Computed values

Pt₃Ge (No. 140)
functional: DFT-r2SCAN
magnetic moment: 0.00 μB/formula unit

LaGa₂(BO₃)₃ (No. 150)
functional: DFT-r2SCAN
magnetic moment: 0.00 μB/formula unit

RbInAl₂Te₅ (No. 8)
functional: r2SCAN+rVV10
magnetic moment: 0.00 μB per formula unit

KB₂F₇ (No. 166)
functional: PBE0
magnetic moment: 0.00 μB/formula unit

CeCd₃ (No. 139)
functional: DFT-PBEsol
remark: another spin order may be lower
net moment m per formula unit: 0.81 Bohr magnetons

hafnium molybdate (No. 148)
functional: r2SCAN+rVV10
total spin moment: 0.00 μB/formula unit

ThTi₂N₄ (No. 33)
functional: DFT-r2SCAN
magnetic moment: 0.00 μB per formula unit

AgScTe₂ (No. 166)
functional: r2SCAN+rVV10
total spin moment: 0.00 μB per formula unit

Fe₃PdPtNi₂ (No. 2)
functional: DFT (LDA)
remark: another spin order may be lower
net magnetic moment: 9.98 μB/formula unit

Ac₃Ta₃N₈ (No. 127)
functional: DFT-r2SCAN
net moment: 0.00 μB/formula unit

La2CoO4 (I4/mmm)
functional: TPSS
remark: other calculations of this phase find no net moment
total spin moment per formula unit: 1.41 μB

Ta₂VC₃ (No. 12)
functional: DFT-r2SCAN
magnetic moment per formula unit: 0.00 μB

Ba₃HgTe₂F₄ (No. 119)
functional: rev-vdW-DF2
magnetic moment: 0.00 μB/formula unit

beryllium sulphate (No. 82)
functional: DFT-HSE06
total magnetic moment: 0.00 μB per formula unit

Mn₂IrPt (No. 12)
functional: DFT-PBEsol
remark: not the ground state
net magnetic moment: 3.00 μB/formula unit

ZrAlFe₃Co (No. 160)
functional: DFT-r2SCAN
remark: not the ground state; doubtful
magnetic moment: 0.00 μB per formula unit

CuSiSe₂Br (No. 31)
functional: r2SCAN+D4
magnetic moment per formula unit: 0.00 μB

SrCaCoMoO6 (I-4)
functional: GAM
remark: another spin order may be lower
total magnetic moment: 3.0 μB/formula unit

MnP-type chromium monophosphide
functional: DFT-PBEsol
net moment: 0.00 μB/formula unit

titanium sesquioxide (No. 2)
functional: r2SCAN+U
magnetic moment per formula unit: 0.00 μB

Co5GaAs (P4/mmm)
functional: rVV10
remark: another spin order may be lower
total spin moment per formula unit: 4.58 μB

CrB-type yttrium monosilicide (No. 63)
functional: DFT-PBEsol
magnetic moment per formula unit: 0.00 μB

Rh₃Te₈ (No. 148)
functional: r2SCAN+rVV10
magnetic moment: 0.00 μB/formula unit

Cd₄TeSe₂S (No. 121)
functional: DFT-r2SCAN
net magnetic moment: 0.00 μB/formula unit

Li2PbGeS4 (I-42m)
functional: DFT-r2SCAN
net magnetic moment: 0.00 μB per formula unit

Ni₃Pt₃Rh₄Ir₂O₁₈ (No. 143)
functional: r2SCAN+U
remark: the magnetic order is undecided
magnetic moment: 6.0 μB/formula unit

KVO₂ (No. 12)
functional: vdW-DF2
magnetic moment per formula unit: 0.00 μB

Dy₃BiO₃ (No. 2)
functional: DFT-r2SCAN
remark: 4f moments left out
total spin moment: 0.00 μB/formula unit

Ge₃TeSe₂ (No. 156)
functional: optB86b-vdW
net moment per formula unit: 0.00 μB

La2CoRuO6 (P21/c)
functional: DFT-PBE
remark: other calculations of this phase find no net moment
net moment m per formula unit: 5.0 Bohr magnetons

MnFe3 (R-3m)
functional: DFT-PBE
remark: another spin order may be lower
net moment: 7.07 μB/formula unit

CuCrO₃ (No. 204)
functional: r2SCAN+U
remark: the magnetic order is undecided
magnetic moment: 0.00 μB/formula unit